Mg₂Pt₄Si₃Zn (P4̄m2) | DFT (r2SCAN) | atomic volume: 16.4 Å³ per atom
Au7Sn2C (P-1) | DFT (r2SCAN) | atomic volume: 19.1 Å³ per atom
GeSi₇TaW₃ (P4mm) | rVV10 | atomic volume: 14.4 Å³ per atom
Au₃LiY₄ (P4/mmm), (001) in-plane biaxial strain of +2.4% | hybrid DFT (HSE06) | atomic volume: 24.5 Å³ per atom